Computed values

tetragonal ScAuAl2 in P4/mmm, no. 123 was studied in DFT-r2SCAN, where its permittivity at 633 nm (ε1) equals -6.0 and its permittivity at 633 nm (ε2) equals 18. cubic ZrRh3B in Pm-3m, no. 221 was studied in DFT-r2SCAN, where its permittivity at 633 nm (ε1) equals 12 and its permittivity at 633 nm (ε2) equals 16. Within DFT-r2SCAN, orthorhombic Ni8Al2P in Immm, no. 71 is found to have a permittivity at 633 nm (ε1) of -6.8 and a permittivity at 633 nm (ε2) of 17. hexagonal LaRh4Ga6 in P-6m2, no. 187 was studied in DFT-r2SCAN, where its permittivity at 633 nm (ε1) equals -6.3 and its permittivity at 633 nm (ε2) equals 20.